## ruthenium dioxide (P4$_2$/mnm)
RPBE results
conventional cell volume: 65.22 Å³
number of formula units Z: 2
volume per atom: 10.87 Å³

## Al5 Fe6 Ti1 (C2/m)
DFT (r2SCAN) results
conventional cell volume: 295.0 Å³
number of formula units Z: 2

## Nb1 O4 Ti1 (I$\bar{4}$m2)
SevenNet-0 (machine-learned potential) results
conventional cell volume (Z = 2): 152.1 Å³

## Mo2 S1 Se2 Te3 W1 (Cm)
r2SCAN+rVV10 results
conventional cell volume: 418.7 Å³
number of atoms in the cell: 18